DFT results

PBEsol+DMFT gives TiTa2C3 in No. 12 a computed band gap E_g of 0.00 eV.
HSE06 predicts that ordered Cd0.5Zn0.5Te in No. 122 has a computed band gap E_g of 1.81 eV.
HSE06+D3 predicts that β-GaS (shear strain of +1.12% between the [1-100] and [11-20] directions) has a computed band gap E_g of 2.50 eV. In the lab, unstrained GaS (P63/mmc) shows a band gap of 2.5 eV.
evGW0@PBEsol predicts that Ba2GaNbO6 in No. 123 (-2.4% strain applied along the [100] axis) has a computed band gap E_g of 2.75 eV.
PBEsol+DMFT predicts that ScPdIn2 in No. 63 has a computed band gap E_g of 0.00 eV.
PBEsol gives a (100)-oriented Sc2Mn2Ga2C surface in No. 12 (13.0 Å thick) (remark: doubtful) a computed band gap E_g of 0.00 eV.
HSE12s predicts that Ga4As2BiP in I-4 (+1.6% biaxial strain in the (110) plane, other dimensions held) has a computed band gap E_g of 0.48 eV.
HSE06 gives GeSe in No. 26 a computed band gap E_g of 0.45 eV. In the lab, GeSe (Pnma) shows a band gap of 1.08 eV (indirect).